Task: estimate the r2SCAN result for intermetallic Sc₄ZrPd (P4/mmm).
Answer: intraband plasma frequency 3.11 eV, Fermi velocity v_F (rms) 2.97 ×10⁵ m/s, bulk resistivity × electron mean free path 16.1 ×10⁻¹⁶ Ω m², plasma frequency along the direction where it is lowest 1.66 eV, largest principal value of ω_p 3.62 eV and ρ_0λ along the best axis 12.3 ×10⁻¹⁶ Ω m²

Q: What does r2SCAN give for tantalum ruthenium germanide (TaRuGe) (P6̄m2)?
A: The DOS within ~0.2 eV of E_F is 0.461 states/eV per atom, the average Fermi velocity is 6.286 10⁵ m/s, the modulus of rigidity (Hill average) is 92.41 GPa, the Young's modulus (Voigt–Reuss–Hill average) is 245.3 GPa, the elastic modulus C11 is 415.2 GPa and the elastic modulus C12 is 236.2 GPa.

Q: What does PET-MAD-S 1.6+D3(BJ) (machine-learned potential) give for a sheet of BSe (Fmm2) (1 layer)?
A: The formation energy from the elements is -0.16 eV/atom.

Task: estimate the r2SCAN+rVV10 result for AlN (101̄0) on SrCO₃ (001), lattice match 3.
Answer: ideal work of separation 1.81 J m⁻², shortest interatomic distance across the interface 1.96 angstrom and interfacial dipole shift 4.11 eV

Task: estimate the r2SCAN+U+rVV10 shifted to the HSE06 gap result for Li2MnSnBr6 (R3).
Answer: ordinary index n_o at 589 nm (E ⊥ c) 2.18 and refractive index n_c at 589 nm 2.17

Q: What does r2SCAN shifted to the HSE06 gap give for potassium copper uranium sulfide (K₂Cu₂US₄) (C2/m)?
A: The refractive index in the long-wavelength limit is 2.34, the electronic dielectric constant is 5.45, the real part of the complex refractive index at 589 nm is 2.55, the long-wavelength birefringence is 0.297, the birefringence Δn at 589 nm is 0.521 and the E_onset (direct absorption, α = 1/μm) is 2.54 eV.

Task: estimate the r2SCAN+rVV10 result for CuS2F (C2221).
Answer: size of the S NMR quadrupolar coupling C_Q 19.4 MHz, maximum sulfur nuclear quadrupole resonance (NQR) frequency 10.0 MHz, principal component of the electric field gradient at the fluorine site 12.1 ×10²¹ V/m² and fluorine electric field gradient (EFG) asymmetry parameter 0.20

Q: What does r2SCAN shifted to the HSE06 gap give for Sr₅V₃O₁₂Br (P6₃/m)?
A: The refractive index in the long-wavelength limit is 1.90, the electronic dielectric constant is 3.60, the real part of the complex refractive index at 589 nm is 1.94, the long-wavelength birefringence is 0.005, the birefringence Δn at 589 nm is 0.005 and the ν_d is 31.

Task: estimate the r2SCAN+rVV10 result for magnesium neptunium bromide (MgNpBr₆) (C2/m).
Answer: hole mass along an axis tilted 10° from [101] 7.7 m_e, b-axis hole effective mass 10 m_e and hole mass along an axis tilted 10° from [101̄] 29 m_e

Q: What does HSE06 give for silver gallium tin oxide (AgGaSnO₄) (I4̄)?
A: The wavenumber of the lowest-lying optical phonon at the Brillouin zone centre (negative if imaginary) is 56.25 cm^-1.

Q: What does r2SCAN+rVV10 give for intermetallic Ca₂PtGa (R3m)?
A: The intraband plasma frequency is 4.37 eV, the Fermi velocity v_F (rms) is 5.98 ×10⁵ m/s, the bulk resistivity × electron mean free path is 16.5 ×10⁻¹⁶ Ω m², the plasma frequency along the direction where it is lowest is 4.14 eV, the largest principal value of ω_p is 4.47 eV and the ρ_0λ along the best axis is 15.9 ×10⁻¹⁶ Ω m².

Task: estimate the r2SCAN result for lead europium bismuth oxide (Pb₄Eu₃BiO₁₄) (R3̄m).
Answer: atomic volume 14.4 Å3/atom

Q: What does r2SCAN give for Ba₃Sc₂O₅S (P4/mmm) (evaluated at temperature T = 600 K)?
A: The κ_L,a is 2.3 W/mK, the κ_L along b is 2.3 W/mK and the κ_ph ∥ c is 1.0 W/mK.

Task: estimate the r2SCAN+D3(BJ) result for AuPS₂ (Cm) (+2.4% [001] uniaxial strain, lateral dimensions fixed).
Answer: wavenumber of the lowest-lying optical phonon at the Brillouin zone centre (negative if imaginary) 91.89 cm^-1

Q: What does r2SCAN+rVV10 with HSE06 band edges give for a Nb₄AlC₃ (0001) contact on CuInO₂ (112̄0) (remark: this method failed a lab check: a barrier's change between two metals on one substrate)?
A: The electron Schottky barrier is 0.261 eV and the hole Schottky barrier is 1.43 eV.

Q: What does r2SCAN with spin–orbit coupling give for holes in magnesium indium selenide (Mg₃In₂Se₆) (R3)?
A: The Seebeck coefficient S at T = 900 K and doping concentration 1e+18 cm⁻³ is 703 μV K⁻¹, the Seebeck coefficient S at T = 900 K and doping concentration 1e+19 cm⁻³ is 505 μV K⁻¹, the Seebeck coefficient S at T = 900 K and doping concentration 1e+20 cm⁻³ is 309 μV K⁻¹ and the Seebeck coefficient S at T = 900 K and doping concentration 1e+21 cm⁻³ is 123 μV K⁻¹.

Q: What does r2SCAN+rVV10 with HSE06 band edges give for a CdCl₂/MoTe₂ heterobilayer (remark: this method failed a lab check: barrier for holes)?
A: The VBO (MoTe₂ relative to CdCl₂) is 3.86 eV.

Q: What does r2SCAN give for intermetallic LaMg₂Ni₉ (R3̄m)?
A: The largest atomic magnetic moment is 0.46 Bohr magnetons, the μ_0M is 0.23 T, the absolute value of the spin polarization at E_F is 50 % and the FM stabilisation energy against the most favourable competing order is 12 meV per magnetic atom.

Q: What does r2SCAN with HSE06 band edges give for a Mg-on-Tb substitution in TbSF (P4/nmm) (in the growth environment that most promotes this defect) (remark: further charges may be stable)?
A: The E_form at the VBM (q = 0) is 1.87 eV and the E_form at the VBM (q = -1) is 2.32 eV.

Q: What does r2SCAN give for hafnium titanium oxide (Hf₇TiO₁₆) (P1)?
A: The Fröhlich α for holes is 3.4 and the Fröhlich α for electrons is 8.4.

Q: What does r2SCAN+U give for CrB₂O₄ (C2/c)?
A: The electron effective mass at 2° from the a axis is 1.3 m_e, the electron effective mass along b is 1.4 m_e and the m_e* at 2° from the ab-plane normal is 7.3 m_e.

Task: estimate the r2SCAN result for intermetallic BaAg₂Al₃ (C2/m).
Answer: reflectance dip wavelength 570 nm and R_min at the reflectivity dip 61 %

Q: What does r2SCAN+rVV10 and r2SCAN give for barium silver tin selenide (BaAg₂SnSe₄) (I222)?
A: The electron Fröhlich coupling constant is 0.921, the conduction-band polaron binding energy is 15 meV, the electron polaron effective mass is 0.30 m_e, the Fröhlich α (holes) is 1.07, the polaron binding energy E_p (holes) is 18 meV and the effective mass of the hole polaron is 0.43 m_e.

Task: estimate the r2SCAN with HSE06 band edges result for a Zr-on-Sc substitution in yttrium scandium indium sulfide (Y₂ScInS₆) (R3) (in the growth environment that most promotes this defect).
Answer: formation energy with the Fermi level at midgap -0.47 eV

Q: What does r2SCAN+rVV10 give for palladium titanium sulfide (PdTi₂S₆) (P1̄) (evaluated at temperature T = 600 K)?
A: The κ_L,a is 7.7 W/mK, the κ_L along b is 1.3 W/mK and the κ_ph ∥ c is 2.9 W/mK.

Q: What does r2SCAN+rVV10 with HSE06 band edges give for a Cu₁₅Si₄ (110) contact on HoAuSn (110) (remark: this method failed a lab check: a barrier's change between two metals on one substrate; 4f levels left out)?
A: The electron Schottky barrier is 0.17 eV and the hole Schottky barrier is -0.13 eV.

Task: estimate the r2SCAN+rVV10 result for the 121Sb Mössbauer spectrum of Tb5Sb3 (P63/mcm).
Answer: Sb IS vs. InSb 1.64 mm/s, Sb quadrupole coupling constant -2.93 mm/s, principal component of the electric field gradient at the antimony site 6.69 ×10²¹ V/m² and antimony electric field gradient (EFG) asymmetry parameter 0.28

Q: What does PBEsol give for HfSi2 (Cmcm) (on the lattice of NbSi2)?
A: The calculated band-gap energy is 0.00 eV.
As measured, unstrained HfSi2 (Cmcm) has a band gap of 0 eV (metallic, no gap).

Task: estimate the r2SCAN result for thorium technetium silicide (ThTc₂Si₂) (I4/mmm).
Answer: shear modulus G 34 GPa and Young modulus 94 GPa

Task: estimate the PBEsol result for FrRbCuAgTe2 (C2/m).
Answer: atomic volume 33.4 Å3/atom

Q: What does r2SCAN give for tin germanide (SnGe) (Pmma) (remark: without LO-TO splitting)?
A: The highest optical phonon frequency at Γ is 240 cm^-1.

Q: What does vdW-DF3-opt1 give for ScBiOS₂ (Ima2)?
A: The harmonic average of the effective mass of holes over crystal directions is 1.428 m_e.